{"compound": "Cs3Ce2US6", "space_group": "C2/m", "method": "r2SCAN+rVV10", "energy of formation [eV per atom]": -2.00}
{"compound": "NiMn2TiO6", "space_group": "R-3", "method": "r2SCAN+U", "energy of formation [eV per atom]": -2.23}
{"compound": "Ca2Cr3O8", "space_group": "P-1", "method": "r2SCAN+U", "energy of formation [eV per atom]": -2.53}
{"compound": "rock-salt TaC", "space_group": "Fm-3m", "method": "MACE-MPA-0 (a learned potential that was trained on PBE), at its own relaxed structure and not DFT's", "energy of formation [eV per atom]": -0.57, "experiment": "formation enthalpy = -34.2 kcal/mol, or -0.742 eV/atom (NaCl type, 298 K)"}
{"compound": "Mg2Cd3S3Se2", "space_group": "R3m", "method": "BLYP", "energy of formation [eV per atom]": -1.12}
{"compound": "Li3V5O10", "space_group": "P-1", "method": "r2SCAN+U", "energy of formation [eV per atom]": -2.45}
{"compound": "NaCu6O8", "space_group": "Fm-3m", "method": "r2SCAN meta-GGA", "energy of formation [eV per atom]": -0.75}
{"compound": "BeAu2SiTe4", "space_group": "I-4", "method": "r2SCAN meta-GGA", "energy of formation [eV per atom]": -0.12}
{"compound": "CrFeNi3", "space_group": "C2/m", "method": "r2SCAN meta-GGA", "energy of formation [eV per atom]": 0.02}
{"compound": "Ti5Ge2.25Si0.75", "space_group": "P63/mcm", "system": "random alloy", "method": "r2SCAN meta-GGA", "energy of formation [eV per atom]": -0.76}
{"compound": "TiV6Al", "space_group": "Amm2", "method": "r2SCAN meta-GGA", "energy of formation [eV per atom]": -0.13}
{"compound": "hexagonal tungsten carbide", "space_group": "P-6m2", "method": "r2SCAN meta-GGA", "energy of formation [eV per atom]": -0.15, "experiment": "formation enthalpy = -41 kJ/mol (simple hexagonal metal sublattice, 298 K)"}
{"compound": "TlCe4S8", "space_group": "C2/m", "method": "r2SCAN+rVV10", "energy of formation [eV per atom]": -1.80}
{"compound": "Hf3Ti2S5Se5", "space_group": "Cm", "method": "r2SCAN+D3(BJ)", "energy of formation [eV per atom]": -1.59}
{"compound": "Sn3Te2Se", "space_group": "P-3m1", "method": "r2SCAN+rVV10", "energy of formation [eV per atom]": -0.33}
{"compound": "Pt2ZrO4", "space_group": "I4_1/a", "method": "r2SCAN meta-GGA", "energy of formation [eV per atom]": -1.71}
{"compound": "Ti2NbMg", "space_group": "P4/mmm", "method": "r2SCAN meta-GGA", "energy of formation [eV per atom]": 0.09}
{"compound": "K4Mo2O6S2·3H2O", "space_group": "C2/c", "method": "r2SCAN meta-GGA", "energy of formation [eV per atom]": -1.63}
{"compound": "Cd5SSe4", "space_group": "R3m", "method": "optB88-vdW", "energy of formation [eV per atom]": -0.61}
{"compound": "PdAuO2", "space_group": "Pmmm", "method": "r2SCAN meta-GGA", "energy of formation [eV per atom]": -0.27}
{"compound": "MnGa2S4 (manganese thiogallate)", "space_group": "C2/c", "method": "r2SCAN meta-GGA", "energy of formation [eV per atom]": -0.91}
{"compound": "Al2TaNbO8", "space_group": "Immm", "method": "HSE06 hybrid DFT", "energy of formation [eV per atom]": -2.92}
{"compound": "Ba2GeO2Te2", "space_group": "P21/m", "method": "r2SCAN+rVV10", "energy of formation [eV per atom]": -1.97}
{"compound": "HoWO4Br", "space_group": "P-1", "method": "r2SCAN meta-GGA", "energy of formation [eV per atom]": -2.76}